Computed values

1. La<sub>4</sub>BiO<sub>4</sub>I (space group C2/m), temperature: 300: Boltzmann equation in r²SCAN direction-averaged lattice contribution to the thermal conductivity at 300 K from Boltzmann transport theory at the r2SCAN level 2.97 W/(m K), smallest eigenvalue of the κ<sub>L</sub> tensor at 300 K (r2SCAN-BTE) 1.70 W/(m K), κ<sub>ph</sub> anisotropy ratio (max/min, 300 K, r2SCAN-BTE) 2.46, mean ratio of phonon line width to phonon frequency at 300 K (DFT-BTE, r2SCAN) 2.10 %, proportion of κ<sub>L</sub> due to wave-like phonon tunnelling at 300 K (Boltzmann equation, r2SCAN) 6.00 %
2. MgCdS2 (space group P3m1), temperature: 300: Boltzmann equation in r²SCAN+rVV10 direction-averaged lattice contribution to the thermal conductivity at 300 K from Boltzmann transport theory at the r2SCAN level 8.25 W/(m K), lattice thermal conductivity along the least conductive direction at 300 K (dispersion-corrected r2SCAN) 3.13 W/(m K), r2SCAN+rVV10 anisotropy ratio (max/min) of the lattice thermal conductivity at 300 K 3.5, average frequency-normalised phonon broadening at 300 K from r2SCAN including dispersion interactions 1.1 %, proportion of κ<sub>L</sub> due to wave-like phonon tunnelling at 300 K (Boltzmann equation, r2SCAN) 1.67 %
3. GeTeO<sub>5</sub> (space group C2/c), temperature: 300, grain: 20: Boltzmann equation in r²SCAN direction-averaged lattice contribution to the thermal conductivity at 300 K from Boltzmann transport theory at the r2SCAN level 12.81 W/(m K), smallest eigenvalue of the κ<sub>L</sub> tensor at 300 K (r2SCAN-BTE) 10.17 W/(m K), κ<sub>ph</sub> anisotropy ratio (max/min, 300 K, r2SCAN-BTE) 1.76, mean ratio of phonon line width to phonon frequency at 300 K (DFT-BTE, r2SCAN) 1.23 %, proportion of κ<sub>L</sub> due to wave-like phonon tunnelling at 300 K (Boltzmann equation, r2SCAN) 1.82 %, r2SCAN orientationally averaged lattice thermal conductivity κ<sub>lat</sub> for 20 nm grains at 300 K 4 W/(m K)
4. CuHg<sub>2</sub>AlTe<sub>4</sub> (space group P222<sub>1</sub>), temperature: 300: Boltzmann equation in r²SCAN direction-averaged lattice contribution to the thermal conductivity at 300 K from Boltzmann transport theory at the r2SCAN level 0.62 W/(m K), mean phonon Γ/ω (r2SCAN, 300 K) 5.2 %, proportion of κ<sub>L</sub> due to wave-like phonon tunnelling at 300 K (Boltzmann equation, r2SCAN) 15.90 %
5. Si<sub>2</sub>TeS (space group Cc), temperature: 300: Boltzmann equation in r²SCAN+rVV10 direction-averaged lattice contribution to the thermal conductivity at 300 K from Boltzmann transport theory at the r2SCAN level 3.96 W/(m K), smallest eigenvalue of the κ<sub>L</sub> tensor at 300 K (r2SCAN-BTE) 0.71 W/(m K), κ<sub>ph</sub> anisotropy ratio (max/min, 300 K, r2SCAN-BTE) 8.42, mean ratio of phonon line width to phonon frequency at 300 K (DFT-BTE, r2SCAN) 1.54 %, proportion of κ<sub>L</sub> due to wave-like phonon tunnelling at 300 K (Boltzmann equation, r2SCAN) 3.77 %